When N on S's site in BiScS3 [P21/m] (site 2e at 0.52 0.25 0.36, in the growth that favours it most) is calculated with r²SCAN+rVV10 with HSE06 band edges, the formation energy with Fermi level at valence band top (charge +3) is 3.34 eV, the formation energy with Fermi level at valence band top (charge +2) is 2.48 eV, the formation energy with Fermi level at valence band top (charge +1) is 2.46 eV and the formation energy with Fermi level at valence band top (charge -1) is 2.95 eV.
We ran HSE06 on Ca7Si3O [Cmcm] and found that its theoretical least direct gap is 0.22 eV.
When MoSi2-type Hf2Cu [I4/mmm] is calculated with r2SCAN, the theoretical band gap with spin-orbit coupling is 0.00 eV.
We ran r2SCAN on neutral V_Pt in tetragonal platinous sulfide (Pt-rich) and found that its defect formation energy is 2.47 eV.
We ran r²SCAN+rVV10 on C10H12Br4CoN2 [P-1] and found that its site moments (Co) is 2.50 μB.
When Li4DySc3Se8 [R-3m] is calculated with r²SCAN shifted to the HSE06 gap, the refractive index at long wavelengths is 2.59, the electronic permittivity is 6.71, the refractive index at 589 nm is 2.84, the birefringence at long wavelengths is 0.165, the birefringence at 589 nm is 0.264 and the onset of direct absorption at 1 per μm is 2.94 eV.
When Nb substituting for Ti in TiAl3 [C2/m] (1 in 9) is calculated with r2SCAN, the substitution energy is 0.15 eV.
When Ba3Er4O9 [R32] is calculated with r2SCAN, the electron density of states mass is 0.88 m_e, the effective density of conduction states at 300 K is 2.1e+19 per cm³, the distance to the next conduction band is 0.95 eV, the hole mass is 3.3 m_e, the hole density of states mass is 3.3 m_e and the effective density of valence states at 300 K is 1.5e+20 per cm³.
When HfZr2Ti3Nb3Pd3 [Cmm2] is calculated with PET-OMat-S (machine-learned potential), the volume is 18.0 Å³ per atom.
We ran r²SCAN+rVV10 on K3USb3Se8 [R-3m] and found that its energy above hull is 23 meV/atom, its cohesive energy is 3.52 eV/atom, its density is 4.87 g/cm³ and its formation energy with spin-orbit coupling is -0.929 eV/atom.
We ran r2SCAN on BaCaSiBi [Pmmm] and found that its density of states within about 0.2 eV of the Fermi level is 0.466 states/eV per atom and its mean Fermi velocity is 7.769 10⁵ m/s.
When Cu3NbO4 [I-42m] is calculated with r2SCAN, the field gradient Vzz (Nb) is 0.78 ×10²¹ V/m², the field gradient's asymmetry (Nb) is 0.00, the quadrupole coupling size (Nb) is 6.05 MHz, the highest NQR line (Nb) is 1.01 MHz, the field gradient Vzz (O) is -1.16 ×10²¹ V/m² and the field gradient's asymmetry (O) is 0.04.
We ran r²SCAN+rVV10 on Th3RuTe2(111) [Cmcm] and found that its work function is 3.26 eV.
We ran LDA on HfZr2S3Se3 [R3] (-1% uniaxial strain along [11-20]) and found that its theoretical smallest direct gap is 1.158 eV.
When Ta2VN3 [R32] is calculated with TM, the energy of formation is -1.25 eV per atom.
We ran r²SCAN+rVV10 shifted to the HSE06 gap on K4La3NpSe8 [R-3m] and found that its refractive index at long wavelengths is 2.25, its electronic permittivity is 5.07, its refractive index at 589 nm is 2.48, its birefringence at long wavelengths is 0.180, its birefringence at 589 nm is 0.366 and its onset of direct absorption at 1 per μm is 2.14 eV.